Computed values

* SnGe3S4 (space group Pm), holes: HSE06+SOC thermopower at 900 K for a doping level of 1e+18 cm⁻³ 717 uV/K, thermopower at 900 K for a doping level of 1e+19 cm⁻³ 521 uV/K, thermopower at 900 K for a doping level of 1e+20 cm⁻³ 324 uV/K, thermopower at 900 K for a doping level of 1e+21 cm⁻³ 141 uV/K
* SrHfV<sub>2</sub>O<sub>8</sub> (space group C2/m, No. 12), electrons: r2SCAN+SOC thermopower at 900 K for a doping level of 1e+18 cm⁻³ -688 uV/K, thermopower at 900 K for a doping level of 1e+19 cm⁻³ -490 uV/K, thermopower at 900 K for a doping level of 1e+20 cm⁻³ -294 uV/K, thermopower at 900 K for a doping level of 1e+21 cm⁻³ -114 uV/K